Calculated properties

r²SCAN0 gives orthorhombic B1 Co1 in No. 62 a Co spin moment of 1.29 Bohr magnetons.
r2SCAN predicts that ZrTaMo in Imma has an absorptive part of the interband relative permittivity at 0.5 eV of 71, an absorptive part of the interband relative permittivity at 0.75 eV of 52, an absorptive part of the interband relative permittivity at 1 eV of 40, an absorptive part of the interband relative permittivity at 1.25 eV of 36, an absorptive part of the interband relative permittivity at 1.5 eV of 32 and an absorptive part of the interband relative permittivity at 2 eV of 35.
r²SCAN+rVV10 predicts that monoclinic Ag1 H1 O6 P2 in No. 15 has a ΔE_hull of 21 meV per atom, an atomisation energy per atom of 4.77 eV atom⁻¹ and a crystallographic density D_x of 3.81 g/cm³.
r2SCAN predicts that monoclinic Ba2 Li3 N4 Nb1 in No. 15 has a hole effective mass along a direction 5° from [101] of 1.4 m₀, a b-axis hole effective mass of 5.2 m₀ and a hole effective mass along a direction 3° from [10−1] of 6.5 m₀.
r2SCAN gives rhombohedral In1 Mg2 O6 Ta1 in No. 146 a cell volume per atom of 11.3 Å^3/atom.
r2SCAN predicts that orthorhombic Ba3 Sn1 Te1 in No. 62 has a modulus of rigidity (G) of 8 GPa and a Young's modulus (Y) of 21 GPa.
r²SCAN+rVV10 predicts that rhombohedral I6 Li2 Nb1 in No. 148 has a magnetization M of 0.11 μ_B/atom.
r2SCAN gives hexagonal Ga2 Ni1 Ta6 in No. 189 a first-neighbor distance r(Ta–Ni) of 2.47 Å and a first-neighbor distance r(Ta–Ga) of 2.69 Å.
r2SCAN predicts that rhombohedral C2 Hf1 Ti2 in No. 166 has a principal component of the electric field gradient at the hafnium site of -0.85 ×10²¹ V/m², an electric field gradient asymmetry η at the hafnium nucleus of 0.00, an absolute value of eQV_zz/h at the hafnium nucleus of 69.5 MHz, a highest NQR transition frequency for Hf of 14.9 MHz, a principal component of the electric field gradient at the titanium site of 1.45 ×10²¹ V/m² and an electric field gradient asymmetry η at the titanium nucleus of 0.00.
r2SCAN predicts that La4Mg3Zn in P4/mmm has a compression modulus of 37 GPa.
DD-RSH-CAM gives an Y antisite on the Sr site in double perovskite Sr2YSbO6 a trap level E_t − E_v (-/+) of 5.92 eV and a trap depth E_c − E_t (-/+) of 1.41 eV.
PBEsol+SOC gives cubic Al1 Hg1 Sc1 Zn1 in No. 216 a compression modulus of 89 GPa.
PBEsol predicts that a neutral C vacancy defect (next to 6 Ti) in trigonal Al1 C1 Nb1 Ti1 in No. 164 (32 atoms per supercell) has a DOS within ~0.4 eV of E_F of 0.447 states/eV per atom.
r2SCAN predicts that orthorhombic Hf1 La2 O5 in No. 63 (600 K) has a phonon thermal conductivity in the a direction inside one 100 nm grain of 2.7 W m⁻¹ K⁻¹, a κ_L along b in a single 100 nm grain of 1.8 W m⁻¹ K⁻¹ and a phonon thermal conductivity in the c direction inside one 100 nm grain of 2.7 W m⁻¹ K⁻¹.
r2SCAN gives tetragonal Co4 Mg1 Sc5 in No. 123 a ΔE_f of -0.27 eV atom⁻¹.
r2SCAN predicts that tetragonal Ag2 Au1 Pd1 in No. 123 has a σ_abs/V for a small spherical nanoparticle in water at λ = 400–700 nm of 23 μm²/μm³ and a σ_abs/V for a small spherical nanoparticle in water at λ = 700–1350 nm of 5.5 μm²/μm³.